Computed values

## hexagonal LiCaBi (P6̄2m)
r²SCAN+rVV10 results
energy above the convex hull: 6 meV/atom
cohesive energy Ec: 3.09 eV atom⁻¹
density: 5.42 g/cm³
formation enthalpy with spin-orbit coupling: -0.939 eV atom⁻¹

## hexagonal K₃Fe₂H₉ (P6₃/mmc)
r2SCAN results
energy above the convex hull: 1 meV/atom
cohesive energy Ec: 2.49 eV atom⁻¹
density: 2.10 g/cm³

## monoclinic K₃NaAg₂As₂ (Pm)
r²SCAN+rVV10 results
energy above the convex hull: 18 meV/atom
cohesive energy Ec: 2.50 eV atom⁻¹
density: 3.81 g/cm³

## monoclinic LiBaAlF₆ (P2₁/c)
r2SCAN results
energy above the convex hull: 0.0 meV/atom
cohesive energy Ec: 5.26 eV atom⁻¹
density: 4.12 g/cm³

## triclinic Zr₂ON₂ (P1)
r2SCAN results
energy above the convex hull: 7 meV/atom
cohesive energy Ec: 7.16 eV atom⁻¹
density: 5.76 g/cm³

## triclinic Ag₂PbAuCl₆ (P1̄)
r²SCAN+rVV10 results
energy above the convex hull: 93 meV/atom
cohesive energy Ec: 2.87 eV atom⁻¹
density: 5.30 g/cm³
formation enthalpy with spin-orbit coupling: -0.722 eV atom⁻¹

## rhombohedral ZnNiF₆ (R3̄)
r²SCAN+U results
energy above the convex hull: 0.0 meV/atom
density: 4.47 g/cm³

## Ca3Mn2W2O12 (P1)
r²SCAN+U results
energy above the convex hull: 81 meV/atom
density: 5.81 g/cm³